Calculated properties

Compound  Symmetry  Case  Functional  Remark  Result
Ca2SrP2  P-3m1  vacancy on the P sublattice (V_{P})  DD-RSH-CAM  further charges may be stable  transition level above valence band (+3/+2) 0.13 eV; transition level below conduction band (+3/+2) 2.55 eV; transition level above valence band (+2/+1) 1.09 eV; transition level below conduction band (+2/+1) 1.59 eV
YSi3N5  P212121  N vacancy, site 4a at 0.18 0.7 0.7  r2SCAN with HSE06 band edges  further charges may be stable  transition level above valence band (-2/-3) 4.90 eV; transition level below conduction band (-2/-3) 0.24 eV